{"formula": "C6H4N4O3Zn", "sg": "P2_1/c, no. 14", "xc": "r2SCAN+rVV10", "main component Vzz of the EFG tensor at Zn [×10²¹ V/m²]": 1.84, "EFG asymmetry parameter η at the Zn site": 0.38, "absolute value of the nuclear quadrupole coupling constant of zinc [MHz]": 5.42, "frequency of the uppermost Zn NQR line [MHz]": 1.58}
{"formula": "CoSi2", "sg": "Cmce", "case": "neutral Si vacancy, site 8f at 0 0.16 0.34, Si-rich", "xc": "DFT-r2SCAN", "defect formation enthalpy ΔHf [eV]": 2.20}
{"formula": "Rb2Er2TeS6", "sg": "C2/m", "xc": "r2SCAN+rVV10", "average electron effective mass [m0]": 2.70}
{"formula": "lithium monophosphide (LiP)", "sg": "P2_1/c, no. 14", "case": "free carriers (electrons)", "xc": "HSE06 + spin-orbit coupling", "S (600 K, doping 1e+18 cm⁻³) [μV K⁻¹]": -548, "S (600 K, doping 1e+19 cm⁻³) [μV K⁻¹]": -353, "S (600 K, doping 1e+20 cm⁻³) [μV K⁻¹]": -183, "S (600 K, doping 1e+21 cm⁻³) [μV K⁻¹]": -92}
{"formula": "Ca4PtZn3", "sg": "Pmm2, no. 25", "xc": "DFT-r2SCAN", "remark": "metallic, and in good metals electrons carry most of the heat", "electronic thermal conductivity from the Wiedemann–Franz law at 300 K [W/(m K)]": 25, "Pugh ratio (K/G)": 2.13, "longitudinal wave speed cL [km s⁻¹]": 3.79, "vt [km s⁻¹]": 2.04, "average speed of sound [km s⁻¹]": 2.28, "Debye temperature [K]": 231, "glass limit of κ_lat [W/(m K)]": 0.51}
{"formula": "Y3CuGa3", "sg": "C2/m, no. 12", "xc": "DFT-r2SCAN", "imaginary part of the interband dielectric function at 3 eV": 8.9, "imaginary part of the interband dielectric function at 5 eV": 9.4}
{"formula": "LaAgIn5", "sg": "P4/mmm, no. 123", "xc": "DFT-HSE06", "mean atomic volume [Å³/atom]": 26.0}
{"formula": "Cu2BeSiS4", "sg": "I-42m, no. 121", "xc": "DFT-r2SCAN", "orientationally averaged static dielectric constant ε(0)": 8.6, "mean polar optical phonon energy [meV]": 61, "average phonon energy [meV]": 35}
{"formula": "cubic cadmium telluride", "case": "Te(Cd) defect", "xc": "r2SCAN+rVV10 with HSE06 band edges", "zero-phonon line energy E_ZPL for capture of an electron by the defect with charge +1 [eV]": 1.09, "dFC (electron capture, initial charge state +1) [eV]": 0.39, "avg. phonon energy (e⁻ capture at q = +1) [meV]": 13, "classical electron capture barrier for charge state +1 [eV]": 0.32, "peak emission energy Eem for electron capture at charge +1 (if radiative) [eV]": 0.71, "emission linewidth at 300 K for electron capture by the +1 charge state [eV]": 0.34}
{"formula": "Rb2SeI2Cl4", "sg": "I4/m, no. 87", "xc": "r2SCAN+rVV10", "ΔE_hull [meV/atom]": 37, "cohesive energy [eV atom⁻¹]": 2.57, "ρ_calc [g/cm^3]": 3.71, "DFT+SOC formation energy [eV atom⁻¹]": -1.173}
{"formula": "GeTeSe", "sg": "C2/m, no. 12", "xc": "r2SCAN+rVV10", "ρλ figure of merit along the worst transport axis [×10⁻¹⁶ Ω m²]": 67.9}
{"formula": "TbAgSe2", "sg": "I4_1md, no. 109", "case": "free carriers (electrons)", "xc": "DFT-HSE06", "S (300 K, doping 1e+18 cm⁻³) [μV K⁻¹]": -297, "S (300 K, doping 1e+19 cm⁻³) [μV K⁻¹]": -124, "S (300 K, doping 1e+20 cm⁻³) [μV K⁻¹]": -42, "S (300 K, doping 1e+21 cm⁻³) [μV K⁻¹]": -57}